Crystal  Space group  Theory  Result
Cu2CdGeTe3S  Cm  r2SCAN + SOC  valence-band spin splitting 63 meV; valence-band spin-splitting coefficient α 1.5 eV Å; conduction-band spin splitting 28 meV; CB spin-splitting coefficient α 0.91 eV Å
C5H10Cl4N3O2P3  P-1  r2SCAN + SOC  valence-band spin splitting 0.00 meV; valence-band spin-splitting coefficient α 0.00 eV Å; conduction-band spin splitting 0.00 meV; CB spin-splitting coefficient α 0.00 eV Å
Ba5Re3O15Cl  P63cm  r2SCAN + SOC  valence-band spin splitting 0.00 meV; conduction-band spin splitting 0.00 meV
alpha-AlBaCaF₇  -  r2SCAN + SOC  valence-band spin splitting 0.00 meV; valence-band spin-splitting coefficient α 0.00 eV Å; conduction-band spin splitting 0.00 meV; CB spin-splitting coefficient α 0.00 eV Å
Lu₂O₇Pd₂  Fd3̄m, cubic  r2SCAN + SOC  valence-band spin splitting 0.00 meV; valence-band spin-splitting coefficient α 0.00 eV Å; conduction-band spin splitting 0.00 meV; CB spin-splitting coefficient α 0.00 eV Å
GeSe₂Zn  P3m1, trigonal  r2SCAN + SOC  valence-band spin splitting 110 meV; conduction-band spin splitting 0.00 meV; CB spin-splitting coefficient α 0.13 eV Å
ClF₃Rb₄  Cmmm, orthorhombic  r2SCAN + SOC  valence-band spin splitting 0.00 meV; valence-band spin-splitting coefficient α 0.00 eV Å; conduction-band spin splitting 0.00 meV; CB spin-splitting coefficient α 0.00 eV Å
S₂Se  P1, triclinic  r2SCAN + SOC  valence-band spin splitting 6 meV; valence-band spin-splitting coefficient α 0.10 eV Å; conduction-band spin splitting 35 meV
BiFK₄  Cmcm, orthorhombic  r2SCAN + SOC  valence-band spin splitting 0.00 meV; valence-band spin-splitting coefficient α 0.00 eV Å; conduction-band spin splitting 0.00 meV; CB spin-splitting coefficient α 0.00 eV Å
C₇H₄N₃OTl  P2₁/c, monoclinic  r2SCAN + SOC  valence-band spin splitting 0.00 meV; valence-band spin-splitting coefficient α 0.00 eV Å; conduction-band spin splitting 0.00 meV; CB spin-splitting coefficient α 0.00 eV Å
CCaN₂  R3̄m, rhombohedral  r2SCAN + SOC  valence-band spin splitting 0.00 meV; valence-band spin-splitting coefficient α 0.00 eV Å; conduction-band spin splitting 0.00 meV; CB spin-splitting coefficient α 0.00 eV Å
AtCd₂P  I4̄2d, tetragonal  r2SCAN + SOC  valence-band spin splitting 0.00 meV; valence-band spin-splitting coefficient α 0.08 eV Å; conduction-band spin splitting 0.00 meV; CB spin-splitting coefficient α 0.06 eV Å